Simulation summary

Q: What does DFT-PBE give for Sc1 V1 W1 [Imma, #74] (remark: doubtful; another spin order may be lower)?
A: The magnetic moment is 0.88 μB/formula unit.

Task: estimate the DFT-r2SCAN result for Hf3NbC3N [Pm-3m].
Answer: magnetic moment 0.00 μB/formula unit

Q: What does DFT-r2SCAN give for Co2 Ga9 Sr1 [P6/mmm, #191]?
A: The magnetic moment is 0.00 μB/formula unit.

Task: estimate the SOGGA result for Dy1 O8 V2 Y1 [I-4m2, #119] (remark: another spin order may be lower).
Answer: magnetic moment 5.00 μB/formula unit

Task: estimate the DFT-r2SCAN result for plumbous oxide [P4/ncc, #130].
Answer: magnetic moment 0.00 μB/formula unit

Task: estimate the DFT-r2SCAN result for Au1 Ga1 Mg1 [Pnma, #62].
Answer: magnetic moment 0.00 μB/formula unit

Q: What does DFT-r2SCAN give for Li2 Pt3 [R-3m, #166]?
A: The magnetic moment is 0.00 μB/formula unit.

Task: estimate the DFT-PBE result for PtBe2 [I4/mmm].
Answer: magnetic moment 0.00 μB/formula unit

Q: What does optB86b-vdW give for Ag2 Au1 Cu3 I6 [P-4m2, #115]?
A: The magnetic moment is 0.00 μB/formula unit.

Q: What does MS-PBEl give for Co1 Pd5 [R32, #155]?
A: The magnetic moment is 4.04 μB/formula unit.

Task: estimate the DFT-r2SCAN result for diiron silicide [P-3m1, #164].
Answer: magnetic moment 0.00 μB/formula unit

Task: estimate the DFT-r2SCAN result for Ag2RuF6 [C2/m].
Answer: magnetic moment 0.00 μB/formula unit

Task: estimate the DFT-r2SCAN result for Na4Al4Ge12Si7 [I-43m].
Answer: magnetic moment 0.00 μB/formula unit

Q: What does r2SCAN+rVV10 give for Ag1 Bi1 Na2 [Cmcm, #63]?
A: The magnetic moment is 0.00 μB/formula unit.

Task: estimate the DFT-r2SCAN result for Rb3BP2 [C2/c].
Answer: magnetic moment 0.00 μB/formula unit

Task: estimate the r2SCAN+rVV10 result for In1 Mg1 Sb1 Se1 [Pmn2_1, #31].
Answer: magnetic moment 0.00 μB/formula unit